First-principles data

| Formula | Symmetry | System | Method | Remark | Result | experiment |
|---|---|---|---|---|---|---|
| BaSrNb4O12 | P2/m | - | PBE0-1/3 | - | computed energy band gap 5.72 eV | Ba0.5Sr0.5Nb2O6 (alloy, P4bm): optical gap = 3.4 eV (indirect, with tail to 2.6 eV, photoelectrolysis quantum efficiency) |
| Ag2GeS3 | #36 | S-site F, at (0.16, 0.2, 0.39) on the 8b Wyckoff position | HSE06 | - | trap level Et − Ev (+/−) 1.34 eV; trap depth Ec − Et (+/−) 0.29 eV | - |
| PdCl4 | #15 | - | r2SCAN+rVV10 shifted to the HSE06 gap | - | computed absorption onset relative to the band gap 0.09 eV; direct absorption edge (α = 10 μm⁻¹) 2.13 eV; direct absorption coefficient at 589 nm 6.7 per μm; η_max of an ideal 0.5 μm thick solar cell (direct transitions only) 23.1 % | - |
| Gd2PtAl4Ge2 | #139 | - | r2SCAN | - | magnetic moment 0.00 μB per atom | - |
| Au2PdSn | I-4m2 | - | r2SCAN | - | absorptive part of the interband relative permittivity at 3 eV 12; absorptive part of the interband relative permittivity at 5 eV 6.3 | - |
| Y4Pt3Au | Pmm2 | - | r2SCAN | - | average volume per atom 22.5 A^3/atom | - |
| NaBa4CuO4(CO3)2 | I-42m | - | r2SCAN | - | rms thermal displacement of Na atoms parallel to c at 298 K 0.097 angstrom; 298 K rms displacement ⟨u_⊥c²⟩^(1/2) of sodium atoms 0.088 angstrom; rms thermal displacement of Ba atoms parallel to c at 298 K 0.090 angstrom; 298 K rms displacement ⟨u_⊥c²⟩^(1/2) of barium atoms 0.089 angstrom; rms thermal displacement of Cu atoms parallel to c at 298 K 0.081 angstrom; 298 K rms displacement ⟨u_⊥c²⟩^(1/2) of copper atoms 0.066 angstrom | - |
| CaB2F8 | C2/m | - | LDA | - | CBM effective mass 1.06 m_e | - |
| nickel monoboride (111) (Cmcm)/gallium nitride (10-10) (P63mc) interface | - | - | r2SCAN+rVV10 | this method failed a lab check: work of separation | work of separation (WoS) 2.39 J m-2 | - |
| Ni3CuAl4 | P4/mmm | - | r2SCAN | metallic, and in good metals electrons carry most of the heat | ratio of bulk to shear moduli (K/G) 2.09; longitudinal wave velocity 6.73 km s⁻¹; transverse acoustic velocity 3.63 km s⁻¹; mean sound velocity vm 4.06 km s⁻¹; ΘD 527 K; κ_min 1.5 W/m-K | - |
| CeRuSi2 | #11 | - | r2SCAN | - | volumetric mass density 6.69 g cm⁻³ | - |
| HfCu4In | #216 | - | r2SCAN | - | shear modulus G 46.7 GPa; E-modulus 126 GPa; Poisson's coefficient ν 0.36; volumetric mass density 10.5 g cm⁻³; bulk modulus B 145 GPa; universal anisotropy index A^U 1.9 | - |
| TlCuVCl5 | #15 | - | r2SCAN+U+rVV10 | - | electron mass in a direction 14° away from the perpendicular to the b–c plane 1.9 m_e; effective mass of electrons along the crystallographic b axis 3.9 m_e; electron effective mass in a direction tilted 14 degrees from the c axis 11 m_e | - |
| NbPd6Sn | #123 | - | PBEsol | - | density of states within about 0.2 eV of the Fermi energy 0.569 states/eV per atom; arithmetic mean of the Voigt and Reuss shear moduli 79.12 GPa; E_Hill 209.3 GPa; single-crystal elastic constant C11 285.0 GPa; single-crystal elastic constant C12 156.7 GPa; single-crystal elastic constant C13 154.7 GPa | - |
| BiRhTiO6 | #149 | - | r2SCAN | - | EFG Vzz (Bi) -7.83 ×10²¹ V/m²; Bi quadrupolar asymmetry parameter ηQ 0.00; Bi quadrupolar coupling constant CQ (absolute value) 79.9 MHz; frequency of the uppermost Bi NQR line 13.3 MHz; EFG Vzz (Rh) -1.80 ×10²¹ V/m²; Rh quadrupolar asymmetry parameter ηQ 0.00 | - |
| sarrabusite (Pb5Cu(SeO3)4Cl4) | - | - | r2SCAN | - | convex hull distance ΔE_hull 0.0 meV per atom; cohesive energy per atom 3.73 eV/atom; volumetric mass density 6.17 g cm⁻³; ΔEf with SOC -1.071 eV/atom | density = 6.011 g/cm³ (sarrabusite, monoclinic, calculated from X-ray cell) |